Simulation summary

Sn4SeS3 (Pm) by HSE06 with spin–orbit coupling => intrinsic conductivity per unit relaxation time (σ/τ) along the best-conducting principal axis at T = 600 K 0.00059 ×10¹⁸ per Ω m s, intrinsic conductivity per unit relaxation time (σ/τ) along the best-conducting principal axis at T = 900 K 0.024 ×10¹⁸ per Ω m s, undoped conductivity-to-relaxation-time ratio in the second most conductive principal direction at 600 K 0.00042 ×10¹⁸ per Ω m s, undoped conductivity-to-relaxation-time ratio in the second most conductive principal direction at 900 K 0.017 ×10¹⁸ per Ω m s, lowest principal conductivity over scattering time at 600 K without doping 0.00015 ×10¹⁸ per Ω m s, lowest principal conductivity over scattering time at 900 K without doping 0.0080 ×10¹⁸ per Ω m s
PtSe2 (R-3m) by HSE06 with spin–orbit coupling => σa/τ (undoped, 300 K) 0.00056 ×10¹⁸ per Ω m s, σa/τ (undoped, 600 K) 0.14 ×10¹⁸ per Ω m s, σa/τ (undoped, 900 K) 1.1 ×10¹⁸ per Ω m s, undoped electrical conductivity over relaxation time along the c axis at 300 K 0.00095 ×10¹⁸ per Ω m s, undoped electrical conductivity over relaxation time along the c axis at 600 K 0.20 ×10¹⁸ per Ω m s, undoped electrical conductivity over relaxation time along the c axis at 900 K 1.4 ×10¹⁸ per Ω m s
Cu3PSe3S (Cm) by HSE06 with spin–orbit coupling => intrinsic conductivity per unit relaxation time (σ/τ) along the best-conducting principal axis at T = 600 K 0.00013 ×10¹⁸ per Ω m s, intrinsic conductivity per unit relaxation time (σ/τ) along the best-conducting principal axis at T = 900 K 0.0093 ×10¹⁸ per Ω m s, undoped conductivity-to-relaxation-time ratio in the second most conductive principal direction at 600 K 9.7e-05 ×10¹⁸ per Ω m s, undoped conductivity-to-relaxation-time ratio in the second most conductive principal direction at 900 K 0.0080 ×10¹⁸ per Ω m s, lowest principal conductivity over scattering time at 600 K without doping 6e-05 ×10¹⁸ per Ω m s, lowest principal conductivity over scattering time at 900 K without doping 0.0050 ×10¹⁸ per Ω m s
Sn5Rh6B2 (P-62m) by r2SCAN with spin–orbit coupling (remark: The undoped crystal's own electrons and holes change the coefficient by 10 μV/K or more up to 10²¹ per cm³ at 300 K, up to 10²¹ at 600 K and up to 10²¹ at 900 K, and the second set's often at heavier doping and lower temperature too. Those values hang on the overlap, and on giving electrons and holes the same relaxation time. r2SCAN can close a real gap. HSE06 gives these bands no gap) => intrinsic conductivity per unit relaxation time (σ/τ) at T = 300 K 230 ×10¹⁸ per Ω m s, intrinsic conductivity per unit relaxation time (σ/τ) at T = 600 K 230 ×10¹⁸ per Ω m s, intrinsic conductivity per unit relaxation time (σ/τ) at T = 900 K 240 ×10¹⁸ per Ω m s
Ba2ZnSb2 (Ibam) by HSE06 with spin–orbit coupling => undoped electrical conductivity over relaxation time along the c axis at 300 K 1.9e-05 ×10¹⁸ per Ω m s, undoped electrical conductivity over relaxation time along the c axis at 600 K 0.018 ×10¹⁸ per Ω m s, undoped electrical conductivity over relaxation time along the c axis at 900 K 0.24 ×10¹⁸ per Ω m s
GaCaSrGeN (P21/m) by r2SCAN with spin–orbit coupling (remark: The undoped crystal's own electrons and holes change the coefficient by 10 μV/K or more up to 10¹⁸ per cm³ at 300 K, up to 10¹⁹ at 600 K and up to 10²⁰ at 900 K, and the second set's often at heavier doping and lower temperature too. Those values hang on the gap, and on giving electrons and holes the same relaxation time. r2SCAN usually makes a gap too narrow. HSE06 gives these bands a gap of 0.49 eV) => intrinsic conductivity per unit relaxation time (σ/τ) along the best-conducting principal axis at T = 300 K 0.22 ×10¹⁸ per Ω m s, intrinsic conductivity per unit relaxation time (σ/τ) along the best-conducting principal axis at T = 600 K 3.7 ×10¹⁸ per Ω m s, intrinsic conductivity per unit relaxation time (σ/τ) along the best-conducting principal axis at T = 900 K 12 ×10¹⁸ per Ω m s, undoped conductivity-to-relaxation-time ratio in the second most conductive principal direction at 300 K 0.040 ×10¹⁸ per Ω m s, undoped conductivity-to-relaxation-time ratio in the second most conductive principal direction at 600 K 0.61 ×10¹⁸ per Ω m s, undoped conductivity-to-relaxation-time ratio in the second most conductive principal direction at 900 K 1.8 ×10¹⁸ per Ω m s
LiAs (P21/c) by HSE06 with spin–orbit coupling => intrinsic conductivity per unit relaxation time (σ/τ) along the best-conducting principal axis at T = 600 K 0.00079 ×10¹⁸ per Ω m s, intrinsic conductivity per unit relaxation time (σ/τ) along the best-conducting principal axis at T = 900 K 0.032 ×10¹⁸ per Ω m s, undoped conductivity-to-relaxation-time ratio in the second most conductive principal direction at 600 K 0.00070 ×10¹⁸ per Ω m s, undoped conductivity-to-relaxation-time ratio in the second most conductive principal direction at 900 K 0.030 ×10¹⁸ per Ω m s, lowest principal conductivity over scattering time at 600 K without doping 0.00029 ×10¹⁸ per Ω m s, lowest principal conductivity over scattering time at 900 K without doping 0.014 ×10¹⁸ per Ω m s
SnCdSbP (I212121) by r2SCAN with spin–orbit coupling (remark: The undoped crystal's own electrons and holes change the coefficient by 10 μV/K or more up to 10¹⁸ per cm³ at 300 K, up to 10¹⁹ at 600 K and up to 10²⁰ at 900 K, and the second set's often at heavier doping and lower temperature too. Those values, of which some even have their sign reversed, hang on the gap, and on giving electrons and holes the same relaxation time. r2SCAN usually makes a gap too narrow. HSE06 gives these bands a gap of 0.28 eV) => undoped electrical conductivity over relaxation time along the c axis at 300 K 0.23 ×10¹⁸ per Ω m s, undoped electrical conductivity over relaxation time along the c axis at 600 K 0.81 ×10¹⁸ per Ω m s, undoped electrical conductivity over relaxation time along the c axis at 900 K 1.7 ×10¹⁸ per Ω m s